1. Ca4BiTeSBr (space group I-4m2): BEEF-vdW isotropic shear modulus μ (Hill approximation) 22.38 GPa, polycrystalline Young's modulus (Hill) 55.13 GPa, maximum zone-centre vibrational frequency of the computational cell 204.2 1/cm, mixing enthalpy with respect to I4/mmm Ca4BiTe2Br and I4/mmm Ca4BiS2Br 1.085 meV atom⁻¹, Poisson's ratio (Voigt–Reuss–Hill average) 0.232, v_L (polycrystal) 3.963 km/s
2. CaSi(BO3)2 (space group R-3), Ge on B's site, in the growth that favours it most: r2SCAN with HSE06 band edges formation energy with the Fermi level at midgap 1.69 eV
3. MnCoGe (space group P63/mmc): HSE06 (remark: doubtful) mean atomic volume 13.2 Å^3/atom
4. Na2Ga2O2SSe (space group Pm), -2% biaxial strain in the (001) plane: LDA calculated E_g 2.10 eV
5. non-crystalline Nb–O (28.6 at.% Nb and 71.4 at.% O), substitutional bismuth impurity at the niobium site, mean over sites: HSE06 (remark: this method missed its lab check; a learned potential made the glass; only 2 of 6 sites gave a value) E_vert(-3→-2) referenced to the valence band maximum 2.67 eV, E_C − E_t, vertical transition -3 → -2 1.65 eV
6. Zr5Rh3 (space group P63/mcm): r²SCAN a-axis plasma energy 2.1 eV, Drude plasma energy ħω_p in the c direction 3.9 eV
7. MnPtTeO6 (space group P-31c), at 600 K: r2SCAN+U phonon thermal conductivity in the a direction inside one 100 nm grain 5.5 W m-1 K-1, intragrain lattice thermal conductivity along b for a grain size of 100 nm 5.5 W m-1 K-1, intragranular κ_lat along the c axis (grain size 100 nm) 2.1 W m-1 K-1
8. HfV3O9 (space group Cc): r2SCAN+U and HSE06 second-order elastic constant C46 0.6 GPa
9. (100)-oriented BaFeF4 surface (space group Cmc21), terminated by a half layer of BaFeF4, with BaFeF4 beneath, from the bulk band edges: r2SCAN+U surface EA 0.54 eV
10. Pr2(C2O4)(HPO3)2·4H2O (space group P-1): r2SCAN shifted to the HSE06 gap (remark: 4f levels left out) direct absorption onset at α = 1 μm⁻¹ 6.06 eV, calculated blueshift of the absorption onset from the bandgap 0.45 eV, direct absorption onset at α = 10 μm⁻¹ 6.50 eV, coefficient of direct absorption for 589 nm light 0.00 per μm, limiting efficiency of a 0.5-micrometre-thick solar cell based on the direct absorption spectrum 0.0 %
11. Ta3VMn2 (space group P4/mmm): r²SCAN plasma frequency ω_p 4.62 eV, v_F,rms 4.82 ×10⁵ m/s, ρ_0λ product 11.6 ×10⁻¹⁶ Ω m², minimum plasma energy ħω_p 3.58 eV, highest plasma frequency ω_p in any direction 5.06 eV, figure of merit ρλ along the optimal transport axis 9.85 ×10⁻¹⁶ Ω m²
12. Ra3Tc2O9 (space group R-3m): HSE06 calculated E_g 0.78 eV
13. Ta3Se2 (space group I4/mmm), (001) surface: RPBE RPBE adsorption energy of H 0.48 eV
14. La2Au6Al (space group P-3m1), -0.8% uniaxial strain along [0001]: r²SCAN mean transverse strain ε_trans 0.364 %
15. CaYSc2S4 (space group P2/m): r²SCAN number of electrons in occupied 4d states per Y atom 2.2, number of electrons in occupied 3d states per Sc atom 1.9, Sc 3d-band center vs. E_F (occupied states) -3.49 eV, number of electrons in occupied 3p states per S atom 4.9, S 3p-band center vs. E_F (occupied states) -5.38 eV
16. RbMgScCl6 (space group P312): r²SCAN mean atomic volume 29.9 Å^3/atom
17. baddeleyite (zirconia): r²SCAN optical dielectric constant 4.85, ionic part of the relative permittivity 15.2, refractive index n 2.20, linear birefringence 0.095, sub-bandgap reflectance 0.141, electronic polarisability 4.75 Å³ per formula unit [experiment: refractive index = 2.13 (monoclinic, at 589 nm), size of the birefringence = 0.07 (baddeleyite, greatest minus least index); ZrO2 (phase not stated): electronic permittivity = 4.8 (refractive index squared)]
18. La2YSc (space group C2/m): r²SCAN mean Bader basin volume V_Bader of La 34.9 Å^3, mean Bader basin volume V_Bader of Y 28.8 Å^3, mean Bader basin volume V_Bader of Sc 30.7 Å^3
19. AcTeI (space group Pmmn): r2SCAN+rVV10 minimum Ac–I interatomic distance 3.29 Å, minimum Ac–Te interatomic distance 3.29 Å
20. Y2PdZnO6 (space group R-3): RPA@r2SCAN formation enthalpy -2.38 eV/atom
21. CsRb2KH4 (space group Cmmm): revPBE0 (remark: without LO-TO splitting) maximum zone-center phonon frequency (no LO-TO splitting) 716 1/cm
22. wurtzite zinc sulfide: r²SCAN F_vib(50 K) 39 meV atom⁻¹, F_vib(100 K) 36 meV atom⁻¹, F_vib(200 K) 20 meV atom⁻¹, F_vib(298 K) -5 meV atom⁻¹, F_vib(600 K) -125 meV atom⁻¹, F_vib(1000 K) -342 meV atom⁻¹
23. Tb18Os35InSi36 (space group C2): r²SCAN mean atomic volume 16.8 Å^3/atom
24. BaTaV2O8 (space group P1): r2SCAN+U effective electron mass at 11° to the b* axis 0.74 mₑ, m_e* at 12° from a 1.6 mₑ, effective electron mass in the c direction 2.7 mₑ
25. Na2BeB2O5 (space group C2/c): r²SCAN unsigned quadrupole coupling constant (QCC) of Be 0.137 MHz, Be NQR frequency ν_NQR (highest line) 0.079 MHz, main component V_zz of the EFG tensor at B 2.67 ×10²¹ V/m², B-site field-gradient asymmetry parameter 0.40, unsigned quadrupole coupling constant (QCC) of B 2.62 MHz, B NQR frequency ν_NQR (highest line) 1.34 MHz
26. MgZrZn11 (space group C2/m): r²SCAN ε_1 at 633 nm 6.2, imaginary part of the dielectric function at 633 nm 33
27. HfTi2GaC (space group P4/mmm): r²SCAN main component V_zz of the EFG tensor at Hf -51.9 ×10²¹ V/m², Hf-site field-gradient asymmetry parameter 0.00, unsigned quadrupole coupling constant (QCC) of Hf 4227 MHz, Hf NQR frequency ν_NQR (highest line) 906 MHz, main component V_zz of the EFG tensor at Ti -13.4 ×10²¹ V/m², Ti-site field-gradient asymmetry parameter 0.16
28. BaAl4O7 (space group Pmn21), substitutional cobalt impurity at the aluminum site, site 4b at 0.25 0.18 0.47, in the growth that favours it most: r2SCAN with HSE06 band edges defect formation energy of the -1 charge state for E_F at the valence band edge 4.12 eV, defect formation energy of the -2 charge state for E_F at the valence band edge 9.84 eV, defect formation energy of the -3 charge state for E_F at the valence band edge 16.55 eV
29. Sc2HfAg (space group P4/mmm): r²SCAN plasma frequency ω_p 3.78 eV, v_F,rms 3.50 ×10⁵ m/s, ρ_0λ product 12.9 ×10⁻¹⁶ Ω m², minimum plasma energy ħω_p 2.90 eV, highest plasma frequency ω_p in any direction 4.15 eV, figure of merit ρλ along the optimal transport axis 10.9 ×10⁻¹⁶ Ω m²
30. SrGa2O4 (strontium gallate) (space group P21/c), electron transport: HSE06 Seebeck coefficient S at room temperature and doping concentration 1e+18 cm⁻³ -368 uV/K, Seebeck coefficient S at room temperature and doping concentration 1e+19 cm⁻³ -181 uV/K, Seebeck coefficient S at room temperature and doping concentration 1e+20 cm⁻³ -52 uV/K
31. BiTeF (space group P63mc): r²SCAN ε_s 40.4
32. Na2Se2 (sodium diselenide) (space group P63/mmc), neutral sodium vacancy, site 2c at 1/3 2/3 0.25, Na-rich: r2SCAN+rVV10 formation energy E_f 2.70 eV